Simulation summary

RbPuRuO6 [Imma]; r2SCAN; total magnetic moment per formula unit 2.00 μB
Al2CTe [I-42d]; HSE06; total magnetic moment per formula unit 0.00 μB
BaSrCrO3 [Imm2]; PBEsol (remark: not the ground state); total magnetic moment per formula unit 2.93 μB
Ti2Ag2C [R-3m]; r2SCAN; total magnetic moment per formula unit 0.00 μB
MnRh3Ga2 [P-3m1]; HSE06; total magnetic moment per formula unit 4.82 μB
RaTcO3 [Pm-3m]; r2SCAN; total magnetic moment per formula unit 0.00 μB
Cs2NiI6 [Fm-3m]; r²SCAN+rVV10; total magnetic moment per formula unit 0.00 μB
Hf3SnO8 [P1]; r2SCAN; total magnetic moment per formula unit 0.00 μB